First-principles data

Compound & Space group & Method & Remark & Result \\
\hline
tetragonal rubidium oxide & I4_1/amd & GAM & - & unit-cell volume 362.2 Å³; number of formula units Z 4 \\
cubic Ti3In & Fm-3m & PET-OMat-S (machine-learned potential) & - & unit-cell volume 292.8 Å³; number of atoms in the cell 16 \\
tetragonal CuInSiS4 & I-4 & DFT (r2SCAN) & - & unit-cell volume 305.2 Å³; number of atoms in the cell 14 \\
Sb2TiAlO6 & Pmm2 & PET-OMat-S (machine-learned potential) & - & unit-cell volume 127.0 Å³; number of formula units Z 1 \\
CdHg3Zn2Te6 & P3m1 & DFT (r2SCAN) & - & unit-cell volume (Z = 1) 398.0 Å³ \\
HgMn2O4 & C2/c & MACE-MPA-0 (machine-learned potential) & doubtful & unit-cell volume (28 atoms) 363.6 Å³ \\
orthorhombic ordered Hg0.25Zn0.75S & Pmn2_1 & r²SCAN+rVV10 & - & unit-cell volume 331.5 Å³; number of atoms in the cell 16 \\
cubic CrRh3 & Pm-3m & DFT (r2SCAN) & - & unit-cell volume 54.20 Å³; number of formula units Z 1 \\
orthorhombic Ba7Ru2O12 & P2_12_12 & DFT (r2SCAN) & - & unit-cell volume 740.0 Å³; number of formula units Z 2; volume per atom 17.62 Å³ \\
trigonal PdNi3Si2 & P-3m1 & DFT-PBE & - & unit-cell volume 71.42 Å³; number of formula units Z 1 \\
orthorhombic Si2C3 & Imma & GFN1-xTB (tight binding) & - & unit-cell volume (20 atoms) 226.0 Å³ \\
monoclinic sodium bismuth titanate & C2/c & DFT-PBEsol & - & unit-cell volume (Z = 4) 613.8 Å³ \\
SrZnO2 & Pnma & r²SCAN+U & - & unit-cell volume (16 atoms) 220.0 Å³; volume per atom 13.75 Å³ \\
monoclinic Ca4PNBr2 & P2/m & PET-OMAD-S (machine-learned potential) & - & unit-cell volume 183.8 Å³; number of formula units Z 1; volume per atom 22.97 Å³ \\
Cd4TeSeS2 & Cm & DFT (r2SCAN) & - & unit-cell volume (16 atoms) 457.2 Å³ \\
rhombohedral HfZrCN & R3m & MACE-MPA-0 (machine-learned potential) & - & unit-cell volume (hexagonal axes) 147.2 Å³; number of atoms in the cell 12 \\
trigonal zinc oxide & P3m1 & hybrid DFT (HSE06) & - & unit-cell volume (Z = 8) 188.3 Å³; volume per atom 11.77 Å³ \\
Cu2Ni2AgAuIn4 & Cm & hybrid DFT (HSE06) & - & unit-cell volume 352.9 Å³; number of atoms in the cell 20; volume per atom 17.64 Å³ \\
Nb2TaIr & P42/mmc & PET-MAD-S 1.6 (machine-learned potential) & - & unit-cell volume 135.9 Å³; number of formula units Z 2 \\
tetragonal SrLa4Mg5 & P4/mmm & DFT (r2SCAN) & - & unit-cell volume (Z = 1) 326.0 Å³ \\
orthorhombic sodium zirconate & Cmmm & DFT (r2SCAN) & - & unit-cell volume 154.4 Å³; number of formula units Z 2 \\
ScNiAl & Amm2 & DFT-PBE & - & unit-cell volume 374.9 Å³; number of formula units Z 8 \\
monoclinic ZrMoSi2 & P2_1/m & HISS & - & unit-cell volume (Z = 2) 124.0 Å³ \\
orthorhombic Si3C & Imm2 & DFT-PBEsol & - & unit-cell volume 235.1 Å³; number of atoms in the cell 16 \\